First-principles data

Fe2KS3 [Cmcm, No. 63], temperature: 300 K by r2SCAN => phonon thermal conductivity in the a direction inside one 100 nm grain 0.39 W/m·K, b-axis lattice thermal conductivity of a single 100 nm grain 0.26 W/m·K, κ_L along c in a single 100 nm grain 2.5 W/m·K
MnCr2TeO8 [Cmmm], at 300 K by r2SCAN+U => phonon thermal conductivity in the a direction inside one 100 nm grain 17 W/m·K, b-axis lattice thermal conductivity of a single 100 nm grain 14 W/m·K, κ_L along c in a single 100 nm grain 25 W/m·K
Cr4O9V2 [P-3c1, No. 165], temperature: 600 K by r2SCAN+U => phonon thermal conductivity in the a direction inside one 100 nm grain 6.8 W/m·K, b-axis lattice thermal conductivity of a single 100 nm grain 6.8 W/m·K, κ_L along c in a single 100 nm grain 6.5 W/m·K
Sc2GeBr2 [R-3m], at 300 K by r2SCAN+rVV10 => phonon thermal conductivity in the a direction inside one 100 nm grain 6.3 W/m·K, b-axis lattice thermal conductivity of a single 100 nm grain 6.3 W/m·K, κ_L along c in a single 100 nm grain 0.58 W/m·K
Al2CaO6Si [Cc, No. 9], temperature: 300 K by r2SCAN => phonon thermal conductivity in the a direction inside one 100 nm grain 4.9 W/m·K, b-axis lattice thermal conductivity of a single 100 nm grain 5.2 W/m·K, κ_L along c in a single 100 nm grain 6.6 W/m·K
ThGeO4 [I41/a], at 600 K by r2SCAN => phonon thermal conductivity in the a direction inside one 100 nm grain 3.4 W/m·K, b-axis lattice thermal conductivity of a single 100 nm grain 3.4 W/m·K, κ_L along c in a single 100 nm grain 2.9 W/m·K
LaO4Ta [P2/c, No. 13], temperature: 300 K by r2SCAN => phonon thermal conductivity in the a direction inside one 100 nm grain 4.4 W/m·K, b-axis lattice thermal conductivity of a single 100 nm grain 3.3 W/m·K, κ_L along c in a single 100 nm grain 4.7 W/m·K
ordered InSb0.5P0.5 [I-42d, No. 122], temperature: 300 K by r2SCAN+rVV10 => phonon thermal conductivity in the a direction inside one 100 nm grain 4.8 W/m·K, b-axis lattice thermal conductivity of a single 100 nm grain 4.8 W/m·K, κ_L along c in a single 100 nm grain 4.0 W/m·K